Task: estimate the r²SCAN result for trigonal ScInB in No. 164.
Answer: mass per unit volume 5.67 g/cc, energy relative to competing phases 135 meV atom⁻¹, cohesion energy 4.76 eV atom⁻¹ and D(EF) 0.64 per eV per atom

Q: What does r²SCAN give for tetragonal LaCu2SiP in No. 107?
A: The lanthanum 5d occupation number per atom is 2.3, the EF-referenced center of mass of the occupied La 5d partial DOS is -3.61 eV, the lanthanum 4f occupation number per atom is 0.2, the EF-referenced center of mass of the occupied La 4f partial DOS is -2.27 eV, the copper 3d occupation number per atom is 9.7 and the EF-referenced center of mass of the occupied Cu 3d partial DOS is -3.93 eV.